Simulation summary

With DFT-r2SCAN, we obtain for Sc3Pb in P63/mmc a unit-cell volume of 188.2 Å³, a number of atoms in the cell of 8 and a volume per atom of 23.52 Å³. With DFT-r2SCAN, we obtain for Li$_2$CrO$_4$ (dilithium chromate) in Cmcm, #63 a volume of the conventional unit cell of 298.7 Å³ and a number of atoms in the cell of 28. Calculations on Zn$_3$STe$_2$ in I$\bar{4}$m2, #119 with PET-OMAD-S (machine-learned potential) yield a unit cell volume of 298.4 Å³, a number of atoms in the cell of 12 and a volume per atom of 24.86 Å³. With r2SCAN+D3(BJ), we obtain for TeAsCl in P3m1, #156 a cell volume V of 80.02 Å³, a number of formula units Z of 1 and a volume per atom of 26.67 Å³. With rVV10, we obtain for C12H16CdN2Se8 in C2/m a volume of the unit cell (Z = 2) of 1174 Å³. Calculations on SrCaMgSbAs in Cmc2$_1$, #36 with r2SCAN+rVV10 yield a conventional cell volume of 584.2 Å³ and a number of atoms in the cell of 20. With DFT-PBEsol, we obtain for ScRuCo2C in P4/mmm a unit cell volume (5 atoms) of 57.57 Å³ and a volume per atom of 11.51 Å³. Calculations on Ba$_3$NiSb$_2$O$_9$ in P6$_3$mc, #186 with PBE+D3 yield a cell volume V of 421.8 Å³ and a number of atoms in the cell of 30. With DFT-PBE, we obtain for PbZrO2Se in P4/mmm a cell volume of 96.12 Å³ and a number of formula units Z of 1. With DFT-HSE06, we obtain for RbAuI$_2$ in P2/m, #10 a unit cell volume of 206.0 Å³ and a number of atoms in the cell of 4. With DFT-r2SCAN, we obtain for In$_4$PAs$_3$ in P3m1, #156 a unit cell volume (8 atoms) of 222.3 Å³. With HSE03, we obtain for VPdSi in Pnma, #62 (remark: doubtful) a unit cell volume (12 atoms) of 172.6 Å³.